Calculated properties

BaCaAs2 (P-6m2, no. 187) was studied in DFT-r2SCAN, where its volume of the conventional unit cell equals 126.2 Å³ and its number of formula units Z equals 1.
XeF3 (P21/c, no. 14) was studied in rVV10, where its unit-cell volume (16 atoms) equals 291.5 Å³.
Sc2Ir3Zn (P-3m1, no. 164) was studied in DFT-r2SCAN, where its unit-cell volume equals 92.87 Å³ and its number of atoms in the cell equals 6.
Within DFT-PBEsol, InGa3Al2P2As4 (Pm, no. 6) is found to have a conventional cell volume (Z = 1) of 272.9 Å³.
Within rigid-ion Morse (force field), SrCaZr2O6 (Fm-3m, no. 225) is found to have a cell volume V of 568.4 Å³ and a number of atoms in the cell of 40.
Within DFT-r2SCAN, CaSrHf2O6 (Pmm2) is found to have a volume of the unit cell of 139.3 Å³ and a number of formula units Z of 1.
Within vdW-DF2, Ru2Ni (P-62m) is found to have a unit cell volume (Z = 2) of 83.61 Å³.
MoWO5 (Amm2, no. 38) was studied in PET-OMat-S (machine-learned potential), where its unit cell volume (14 atoms) equals 197.0 Å³.
Within PET-OMat-S (machine-learned potential), Pb2Sn4S3Se3 (Pm, no. 6) is found to have a unit cell volume of 327.5 Å³ and a number of formula units Z of 1.
wurtzite gallium antimonide (P63mc, no. 186) was studied in DFT-PBEsol, where its volume of the conventional unit cell (4 atoms) equals 114.0 Å³.
Ba3W2O9 (R-3m) was studied in DFT-PBEsol, where its cell volume (hexagonal axes) equals 587.6 Å³, its number of atoms in the cell equals 42 and its volume per atom equals 13.99 Å³.
PdGeSe (Pca21, no. 29) was studied in PET-OMat-S (machine-learned potential), where its conventional cell volume equals 230.2 Å³ and its number of formula units Z equals 4.
orthorhombic silicon diarsenide was studied in rVV10, where its conventional cell volume equals 576.6 Å³, its number of formula units Z equals 8 and its volume per atom equals 24.02 Å³.
Within SevenNet-0 (machine-learned potential), PdIrCo3 (P2/m, no. 10) is found to have a unit cell volume of 126.5 Å³ and a number of formula units Z of 2.
lutetium scandate (R3c, no. 161) was studied in MACE-MPA-0 (machine-learned potential), where its cell volume V (hexagonal axes) equals 381.3 Å³ and its number of atoms in the cell equals 30.
Within PET-OMat-S (machine-learned potential), VNi3Se4 (Ima2, no. 46) is found to have a unit cell volume of 615.7 Å³ and a number of atoms in the cell of 32.
Ru3As7P5 (P1) was studied in DFT-PBEsol, where its volume of the conventional unit cell equals 259.4 Å³, its number of formula units Z equals 1 and its volume per atom equals 17.30 Å³.
Within DFT-PBE, BiSbSe3 (Immm, no. 71) is found to have a volume of the unit cell (Z = 4) of 555.8 Å³.
Within DFT-r2SCAN, Ti15SiO32 (P1) is found to have a unit cell volume (48 atoms) of 462.2 Å³ and a volume per atom of 9.630 Å³.
Within PET-OMat-S (machine-learned potential), D019 Mg3Sn is found to have a unit cell volume of 181.4 Å³, a number of atoms in the cell of 8 and a volume per atom of 22.67 Å³.
ZrCuSiAs-type LaZnAsO was studied in DFT-r2SCAN, where its volume of the unit cell (8 atoms) equals 152.4 Å³.
Within MACE-MPA-0 (machine-learned potential), TiNiSi-type MnCoSi is found to have a conventional cell volume (Z = 4) of 143.5 Å³ and a volume per atom of 11.96 Å³.
Y2Ti2GeSi (P4mm) was studied in SCAN, where its unit cell volume (6 atoms) equals 123.9 Å³.
LuBi2O4Br (P4/mmm, no. 123) was studied in r2SCAN+rVV10, where its volume of the conventional unit cell (Z = 1) equals 134.2 Å³.
neptunium trichloride (P63/m, no. 176) was studied in r2SCAN+rVV10, where its unit cell volume equals 201.9 Å³ and its number of formula units Z equals 2.
NbRhSb (F-43m, no. 216) was studied in MACE-MPA-0 (machine-learned potential), where its cell volume V equals 242.2 Å³, its number of formula units Z equals 4 and its volume per atom equals 20.18 Å³.
Within DFT-HSE06, KEuO2 (R-3m, no. 166) is found to have a volume of the unit cell (hexagonal axes) of 202.3 Å³ and a number of atoms in the cell of 12.
CdZnS2 (P-4m2, no. 115) was studied in DFT-PBE, where its unit cell volume equals 91.47 Å³ and its number of formula units Z equals 1.
InSbTe2 (Cm, no. 8) was studied in DFT-r2SCAN, where its conventional cell volume equals 272.0 Å³ and its number of formula units Z equals 2.
CsRb2TlCl4 (P2/m, no. 10) was studied in PET-OMat-S (machine-learned potential), where its unit cell volume equals 307.8 Å³ and its number of atoms in the cell equals 8.
Within MACE-MPA-0 (machine-learned potential), B3PN2 (Cmc21) is found to have a unit-cell volume (Z = 4) of 195.8 Å³.
Bi2Sn4Se7 (C2/m, no. 12) was studied in r2SCAN+rVV10, where its cell volume (26 atoms) equals 739.7 Å³ and its volume per atom equals 28.45 Å³.